Simulation summary

compound & space group & functional & remark & result \\
\hline
Ti$_4$Tc$_2$C$_5$ & P$\bar{3}$m1, No. 164 & r2SCAN meta-GGA & - & cell volume V 114.9 Å³; number of atoms in the cell 11; volume per atom 10.45 Å³ \\
SrPbTeO6 & P312 & GGA-PBEsol & - & conventional cell volume 136.9 Å³; number of atoms in the cell 9 \\
LaAl & Cmcm & r2SCAN meta-GGA & - & cell volume V 425.0 Å³; number of atoms in the cell 16; volume per atom 26.56 Å³ \\
cubic double perovskite Ba$_2$YbTaO$_6$ & - & GGA-PBEsol & - & unit cell volume 580.6 Å³; number of atoms in the cell 40; volume per atom 14.52 Å³ \\
Mg8Au3Bi2 & Cmmm & r2SCAN meta-GGA & - & conventional cell volume (Z = 2) 598.5 Å³; volume per atom 23.02 Å³ \\
K$_2$RbAg$_3$O$_6$ & P2/m, No. 10 & r²SCAN-L & - & volume of the conventional unit cell (Z = 1) 196.4 Å³ \\
La$_2$PdPt & Amm2, No. 38 & PET-OMAD-S (machine-learned potential) & doubtful: it relaxed to a cell whose proportions differ from the given one's by over 8% & unit-cell volume 196.7 Å³; number of atoms in the cell 8 \\
CsRb$_2$Na$_3$Sb$_2$ & R$\bar{3}$m, No. 166 & revTPSS & - & unit cell volume (hexagonal axes) 1056 Å³; number of formula units Z 3 \\
InAlN$_2$ & P3m1, No. 156 & PET-MAD-S 1.6 (machine-learned potential) & - & unit cell volume 51.50 Å³; number of formula units Z 1 \\
FeSi-type chromium monosilicide & - & r2SCAN meta-GGA & - & volume of the conventional unit cell (8 atoms) 94.67 Å³; volume per atom 11.83 Å³ \\
Tl3ScF6 & P21/c & r2SCAN meta-GGA & - & volume of the conventional unit cell (Z = 2) 382.2 Å³ \\
Nb$_2$MnCo$_3$ & P6$_3$/mmc, No. 194 & GGA-PBEsol & - & volume of the unit cell (12 atoms) 148.9 Å³ \\
β-sodium aluminate & - & r²SCAN+rVV10 & - & unit cell volume (16 atoms) 194.6 Å³; volume per atom 12.16 Å³ \\
LaAgO3 & R-3c & SevenNet-l3i5 (machine-learned potential) & - & unit cell volume (hexagonal axes) 419.5 Å³; number of formula units Z 6 \\
AlGaNb$_2$O$_8$ & Cm, No. 8 & MACE-MPA-0 (machine-learned potential) & - & unit-cell volume 304.0 Å³; number of formula units Z 2; volume per atom 12.67 Å³ \\
BrF3 & Cmc21 & r2SCAN meta-GGA & - & volume of the unit cell 256.3 Å³; number of atoms in the cell 16 \\
TiNb4C4 & I4/m & GGA-PBEsol & - & volume of the unit cell (18 atoms) 215.7 Å³ \\
Cs$_2$SrMgBi$_2$ & P$\bar{4}$m2, No. 115 & PBEsol+D3 & - & unit-cell volume (Z = 1) 249.9 Å³ \\
La$_2$NBr$_3$ & Ibam, No. 72 & GGA-PBE & - & cell volume V (24 atoms) 674.4 Å³ \\
Zr$_5$W & P$\bar{1}$, No. 2 & GGA-PBEsol & - & conventional cell volume 125.4 Å³; number of atoms in the cell 6 \\
C15 MgZn2 & Fd-3m & GGA-PBEsol & - & volume of the conventional unit cell (24 atoms) 382.0 Å³ \\
Ca$_2$IrCuAl & Imm2, No. 44 & r2SCAN meta-GGA & - & cell volume 206.7 Å³; number of formula units Z 2 \\
In$_4$N$_2$PAs & Cm, No. 8 & GGA-PBEsol & - & unit-cell volume (16 atoms) 329.7 Å³; volume per atom 20.61 Å³ \\
B1 La1 Mn1 O5 & P3₁, no. 144 & PBE+U & - & conventional cell volume 299.8 Å³; number of formula units Z 3 \\